Calculations on LaY5Sc2O12 (P1) with SG4 yield an energy of mixing from Y3ScO6 and La3ScO6 in the R-3 structure of 7.175 meV/atom.